Simulation summary

With r²SCAN, we obtain for recoil-free γ-ray resonance absorption by osmium-189 in tetragonal OsMg2RaH8 (space group P42/mmc) an Os Mössbauer isomer shift with respect to the ¹⁸⁹Ir source of 0.30 mm/s.